Computed values

We ran r²SCAN on TlAlO2 [R32] and found that its electron band mass is 0.61 m_e.
When InBiS3 [Pnma] is calculated with r²SCAN, the electron band mass is 0.41 m_e.
We ran HSE on Zr3TiSe8 [Cm] and found that its electron band mass is 0.39 m_e.
We ran GGA-PBEsol on OII-HfO2 and found that its electron band mass is 0.81 m_e.
When Ca2HgBr6 [C2/m] is calculated with GLLB-SC, the electron band mass is 0.49 m_e.
When RbNaTcBr6 [P-31c] is calculated with r2SCAN+rVV10, the electron band mass is 12.00 m_e.
When Ba2SrIn3Sn3H3 [R3] is calculated with GGA-PBEsol (remark: doubtful), the electron band mass is 0.25 m_e.
When Sr4BiSbBr2 [P2/m] (m/n superlattice, m = 1, n = 1) is calculated with r²SCAN, the electron band mass is 0.25 m_e.
When BeZnSi2P4 [I-4] is calculated with HSE, the electron band mass is 0.38 m_e.
We ran HSE on AgCdPS4 [I-4] (on the lattice of NaCdPS4) and found that its electron band mass is 0.26 m_e.
We ran GGA-PBEsol on AlLuO3 [R-3c] and found that its electron band mass is 0.33 m_e.
When TlAlPAs [Cm] is calculated with GGA-PBEsol (remark: doubtful: the gap is so narrow that the bands may be inverted), the electron band mass is 0.04 m_e.
We ran HSE06+D3 on PbRuO3 [P2_1/m] (external pressure of 8 GPa) (remark: doubtful) and found that its electron band mass is 0.99 m_e.
We ran r2SCAN+rVV10 on CaPTe3 [P21/c] and found that its electron band mass is 0.86 m_e.
When Rb3TlPu2Se6 [C2/m] is calculated with r2SCAN+rVV10, the electron band mass is 12.00 m_e.
We ran r²SCAN on YAgO2 [P2/m] and found that its electron band mass is 0.41 m_e.